## CuZn2GaTe4 [I-42m, no. 121], n-type carriers
HSE06 with spin–orbit coupling results
(S²σ/τ)_max at room temperature subject to abs(S) ≥ 100 μV/K: 5.7 ×10¹⁰ W/(m K² s)
(S²σ/τ)_max at T = 600 K subject to abs(S) ≥ 100 μV/K: 21 ×10¹⁰ W/(m K² s)

## wurtzite GaSb [P63mc]
HSE06 results
high-frequency dielectric constant ε∞: 12.9
index of refraction: 3.59
birefringence magnitude: 0.094
normal-incidence reflectance below the band gap: 0.318
clamped-ion polarisability: 10.8 Å³ per formula unit
measured: GaSb (F-43m): electronic permittivity 14.44 (300 K, reflectance and oscillator fit); GaSb (zincblende, F-43m): refractive index 3.82 (at 1708 nm)

## SiGe(110) covered by Rh
r2SCAN results
energy per unit interface area: -4.07 J m-2

## NiPt [C2/m, no. 12]
r2SCAN results
DOS at EF with SOC: 1.01 per eV per atom
cohesive energy with SOC: 4.94 eV per atom

## Lu2Te5O13 [P-1]
r²SCAN+rVV10 results
rigidity modulus: 34.7 GPa
Young's modulus: 84.9 GPa
Poisson's coefficient ν: 0.22
ρ: 6.78 g cm⁻³
K: 49.5 GPa
universal anisotropic index: 0.95

## Er7IrI12 [R-3, no. 148]
r²SCAN+rVV10 results
remark: 4f levels left out
energy above the convex hull: 0.0 meV atom⁻¹
ρ: 6.64 g cm⁻³
energy of formation including the spin-orbit interaction: -1.445 eV per atom

## HfTi2O6 [Pbcn, no. 60]
r²SCAN+rVV10 results
K0: 204 GPa

## CaAu [Cmcm, no. 63]
PBEsol results
min. optical phonon freq. at Γ (imag. as negative): 60.81 cm-1